Calculated properties

Formula  System  Method  Lattice thermal conductivity [W/(m K)]  Isotopically pure lattice thermal conductivity [W/(m K)]  Lattice thermal conductivity in 100 nm grains [W/(m K)]  Lattice thermal diffusivity [mm²/s]  Isochoric heat capacity [MJ/(m³ K)]  Heat capacity weighted anharmonic linewidth percent of frequency
chalcopyrite MgSiP2  at 600 kelvin  DFT-r2SCAN  12  12  6.7  6.2  1.89  1.4